Calculated properties

Within r²SCAN+rVV10, triclinic RbSiS3 (space group P-1) is found to have a distance to the convex hull of 66 meV/atom, a cohesive energy of the solid of 3.97 eV per atom and a density of 2.77 g cm⁻³.
monoclinic Cs3Dy2YTe6 (space group C2/m) was studied in r²SCAN+rVV10 (remark: 4f levels left out), where its distance to the convex hull equals 2 meV/atom, its density equals 5.64 g cm⁻³ and its SOC-corrected formation energy equals -1.652 eV per atom.
monoclinic C5H8NO4Tl (space group P2_1) was studied in r²SCAN+rVV10, where its distance to the convex hull equals 94 meV/atom, its cohesive energy of the solid equals 4.60 eV per atom, its density equals 3.21 g cm⁻³ and its SOC-corrected formation energy equals -0.598 eV per atom.
Within r²SCAN+rVV10, monoclinic C7H6AuCl3N2 (space group Cc) is found to have a distance to the convex hull of 261 meV/atom, a cohesive energy of the solid of 4.62 eV per atom, a density of 2.77 g cm⁻³ and a SOC-corrected formation energy of -0.130 eV per atom.
Within r²SCAN+rVV10, rhombohedral CaSeO3·6H2O (space group R3) is found to have a distance to the convex hull of 5 meV/atom, a cohesive energy of the solid of 3.83 eV per atom and a density of 2.09 g cm⁻³.
Within r²SCAN+rVV10, monoclinic K2CdSbH (space group P2_1/m) is found to have a distance to the convex hull of 2 meV/atom, a cohesive energy of the solid of 2.10 eV per atom, a density of 3.70 g cm⁻³ and a SOC-corrected formation energy of -0.436 eV per atom.
Within r²SCAN+U, KMnCrF6 (space group P-31c) is found to have a distance to the convex hull of 10 meV/atom and a density of 3.03 g cm⁻³. As measured, KMnCrF6 (tetragonal) has a density of 3.377 g/cm³ (X-ray density).
Within r²SCAN+U, orthorhombic GdMnGe2O7 (space group Cmme) is found to have a distance to the convex hull of 0.0 meV/atom and a density of 6.17 g cm⁻³.